Crystal, Symmetry, Case, Functional, Remark, Result
Sc₂Pt₂InAl₃, No. 8, -, DFT (r2SCAN), -, shear modulus 57.8 GPa; Young's modulus 149 GPa; Poisson ratio 0.29; density 7.77 g/cm³; hydrostatic bulk modulus 119 GPa; universal anisotropy index 0.68
PdS₂/WSSe van der Waals heterostructure, -, -, r2SCAN+rVV10 with HSE06 band edges, -, electron barrier from the lower sheet into the upper -0.647 eV
In₄Ga₄As₃Sb₅, No. 25, -, hybrid DFT (HSE06), -, calculated gap between filled and empty levels 0.158 eV
BaAm(PO4)2, C2/c, -, DFT (r2SCAN), -, hole mass (at 4° from c) 5.6 m_e; hole mass (at 4° from the normal to the bc plane) 32 m_e
Rb₂Bi₂O₅, No. 1, -, hybrid DFT (HSE06), -, calculated least direct gap 3.54 eV; calculated band gap with spin-orbit coupling 3.22 eV; calculated least direct gap with spin-orbit coupling 3.46 eV
K₂PmSmS₄, No. 10, -, r2SCAN+rVV10, -, volume 26.8 Å³/atom
Ge substituting for Si at the NiSi(100)/Si(111) interface, -, at a coverage of 1.3 × 10¹⁴ atoms cm⁻², DFT (r2SCAN), the contact is strongly strained; an idealized interface; this method failed its lab check, segregation energy (from the interior of Si) -0.01 eV; segregation energy (from the interior of NiSi) -0.44 eV; partition energy (inside NiSi less inside Si) 0.43 eV
P63/mmc La(0001) on Fm-3m PbSe(111), -, -, r2SCAN+rVV10, -, shortest distance across 2.85 Å
CaAg, Cmcm, "neutral Ag vacancy, Ag-rich", DFT (r2SCAN), -, formation energy 0.80 eV
FrRb(O₂)₂, No. 12, -, DFT (r2SCAN), -, field gradient Vzz (Fr) 12.4 ×10²¹ V/m²; field gradient's asymmetry (Fr) 0.99; field gradient Vzz (Rb) -0.56 ×10²¹ V/m²; field gradient's asymmetry (Rb) 0.48; quadrupole coupling size (Rb) 1.82 MHz; highest NQR line (Rb) 0.946 MHz
Sc₂ZrGa₉, No. 123, "neutral interstitial O, periodic cell with 24 atoms", DFT (r2SCAN), -, largest shift of a host atom 0.352 Å
MnIrBi₃, No. 65, -, PBEsol+DMFT, -, calculated band gap 0.00 eV
NaCdIn₂, No. 63, -, DFT (r2SCAN), -, interband ε2 (0.5 eV) 28; interband ε2 (0.75 eV) 41; interband ε2 (1 eV) 48; interband ε2 (1.25 eV) 40; interband ε2 (1.5 eV) 41; interband ε2 (2 eV) 26
Ba2PtGaN, P21/m, -, r2SCAN+rVV10, -, "electrons per atom (filled shells, Ga 4p) 2.0; band centre from the Fermi level (filled shells, Ga 4p) -3.04 eV; electrons per atom (filled shells, N 2p) 4.5; band centre from the Fermi level (filled shells, N 2p) -2.47 eV"
BaCaAg₂Bi₂, No. 164, -, r2SCAN+rVV10, -, permittivity at 633 nm (ε1) 18; permittivity at 633 nm (ε2) 19
MgZnSi₂P₄, No. 82, -, DFT-PBEsol, -, hole mass (harmonic mean over directions) 0.304 m_e; shear modulus (Hill average) 41.66 GPa; Young's modulus (Hill average) 107.2 GPa; elastic constant C11 125.6 GPa; elastic constant C12 60.57 GPa; elastic constant C13 67.15 GPa